DFT results

The point defect Vac_Pt in tetragonal platinum monosulfide (PtS) [P4₂/m, #84] (site 2e at 0 0 0.25, in the growth that favours it most) was studied in r2SCAN with HSE06 band edges, where its formation energy with Fermi level at valence band top (charge 0) equals 2.54 eV, its formation energy with Fermi level at valence band top (charge -1) equals 2.60 eV and its formation energy with Fermi level at valence band top (charge -2) equals 2.83 eV.

The (11-20) surface of Y3CoNi2Al3 [P-62m] (no spin) was studied in PBEsol, where its surface energy equals 1.54 J/m2.

the (100) tetragonal C₄MoNb₂Ti surface [I4̄m2, #119] (4.4 Å film) was studied in r2SCAN, where its surface energy equals 1.55 J/m2.

Within r2SCAN+rVV10, amorphous Si₀.₆₄B₀.₂₉Al₀.₀₇O₀.₄₉₆N₀.₈₈₂ (remark: a learned potential made the glass) is found to have an electronic dielectric constant of 3.33 and a static dielectric constant of 6.53.

Within r2SCAN+rVV10, the (201̄) monoclinic ordered SiSe₀.₅S₁.₅ surface [Cm, #8] (top layer S, then Se and, on the other side, top layer S, then S and 2 Si) is found to have a mean surface energy of 0.11 J/m² and a mean tensile surface stress averaged over directions of -0.1 N/m.

Within DD-PBE0, monoclinic CdHgMgTe₄Zn [Cm, #8] (-1% biaxial strain in the (010) plane) is found to have a calculated band gap of 1.29 eV.

orthorhombic H₁₀Mg₃Rb₄ [Cmce, #64] was studied in r2SCAN, where its elastic constant (C44) equals 17.5 GPa, its elastic constant (C55) equals 15.9 GPa and its elastic constant (C66) equals 13.9 GPa.

Within HSE06 + spin-orbit coupling, electrons in Cu2B2Se3S [C2] is found to have a Seebeck coefficient at 900 K (doping 1e+18 per cm³) of -576 μV/K, a Seebeck coefficient at 900 K (doping 1e+19 per cm³) of -381 μV/K, a Seebeck coefficient at 900 K (doping 1e+20 per cm³) of -211 μV/K and a Seebeck coefficient at 900 K (doping 1e+21 per cm³) of -92 μV/K.

hexagonal thallium(I) orthoborate (Tl₃BO₃) [P6₃/m, #176] was studied in r2SCAN, where its energy of formation equals -1.45 eV/atom.

Within r2SCAN, monoclinic GeHNa [P2₁/m, #11] is found to have an energy of formation of -0.17 eV/atom.

orthorhombic C₂H₈AgAsF₆N₂ [Pnma, #62] was studied in r2SCAN+rVV10 shifted to the HSE06 gap, where its onset of direct absorption at 1 per μm equals 4.39 eV, its calculated onset above band gap equals 0.23 eV, its onset of direct absorption at 10 per μm equals 4.68 eV, its direct absorption at 589 nm equals 0.00 per μm and its efficiency of an ideal solar cell 0.5 μm thick by direct absorption equals 0.0 %.

Within r2SCAN+rVV10, C13H11BrO2 [P21] is found to have an energy above hull of 214 meV/atom, a cohesive energy of 5.06 eV/atom and a density of 1.79 g/cm³.

Within r2SCAN, trigonal Al₂MgPt₂Sr [P3̄m1, #164] is found to have a bulk modulus of 79 GPa.

Within r2SCAN+rVV10, Ag(111) on NbN(001) (rock salt structure) is found to have a work of separation of 1.65 J/m², a work of adhesion (at most twice the metal's surface energy) of 1.65 J/m², a contact angle of 71 degrees and a spacing of 2.66 Å.

C8H4CuN4NiS4 [P42/mmc] was studied in r2SCAN+rVV10, where its unscreened plasma energy of free electrons equals 0.33 eV, its lowest plasmon equals 4.13 eV, its interband onset equals 1.09 eV, its width of clear window above plasmon equals 0.17 eV, its sunlight absorbed by an opaque piece equals 83 % and its daylight through a 10 nm film equals 93 %.

Within r2SCAN+rVV10 with HSE06 band edges, Zn on Te's site in ZnTe [F-43m] is found to have a zero phonon line (hole capture at charge -1) of 1.28 eV, a relaxation energy (hole capture at charge -1) of 0.37 eV, an emission peak if radiative (hole capture at charge -1) of 0.91 eV and an emission width at 300 K (hole capture at charge -1) of 0.33 eV.